Task: estimate the r2SCAN meta-GGA result for Zr3Rh2IrAl3 [P-62m].
Answer: plasma energy ħω_p 3.61 eV, root mean square (RMS) electron velocity on the Fermi surface 3.72 ×10⁵ m/s, product of electrical resistivity ρ and carrier mean free path λ 15.3 ×10⁻¹⁶ Ω m², lowest plasma frequency ω_p 2.75 eV, largest principal plasma frequency 4.90 eV and product of resistivity and electron mean free path along the most favourable axis 9.17 ×10⁻¹⁶ Ω m²